Computed values

With DFT-r2SCAN, we obtain for orthorhombic ordered Sc₀.₂₅In₀.₅Al₀.₂₅N [Cmmm, No. 65] a lowest Γ-point phonon frequency excluding acoustic modes (imaginary reported as negative) of 79.01 cm-1.
With r²SCAN+rVV10, we obtain for monoclinic CuPuCl₄ [C2/c, No. 15] a nearest-neighbour Cu–Cl distance of 2.12 Å and a nearest-neighbour Pu–Cl distance of 2.70 Å.
With DFT-r2SCAN, we obtain for rhombohedral ZnRhF₆ [R3̄, No. 148] a K0 of 39 GPa.
Calculations on KAcTeSe [R3m] with r²SCAN+rVV10 yield an electron effective mass of 0.53 m0.
With DFT-r2SCAN, we obtain for monoclinic KCoIrS₃ [P2₁/m, No. 11] a hull distance of 19 meV/atom, an energy of cohesion of 4.33 eV per atom, a ρ of 5.27 g/cc and a formation energy with SOC of -0.738 eV per atom.
Calculations on monoclinic Co₂As₂O₇ [Cm, No. 8] with r²SCAN+U yield an elastic stiffness constant C11 of 120 GPa, an elastic stiffness constant C12 of 81.2 GPa, an elastic stiffness constant C13 of 94.1 GPa, an elastic stiffness constant C22 of 169 GPa, an elastic stiffness constant C23 of 110 GPa and an elastic stiffness constant C33 of 202 GPa.
With DFT-HSE06, we obtain for Br_S in monoclinic Cs₂Ba₃Cu₂Sb₂S₁₀ [C2/m, No. 12] (8j, frac. coords. 0.17 0.26 0.23) a trap level Et − Ev (1+/1-) of 0.98 eV and a trap depth Ec − Et (1+/1-) of 1.44 eV.
With DFT-HSE06, we obtain for Nᵢ in triclinic Hf₂ON₂ [P1, No. 1] (remark: further charges may be stable) a trap level Et − Ev (0/1-) of 1.63 eV and a trap depth Ec − Et (0/1-) of 1.52 eV.